Calculated properties

HfTiNbZn (P4mm) by vdW-DF3-opt1 → cell volume V 68.73 Å³, number of atoms in the cell 4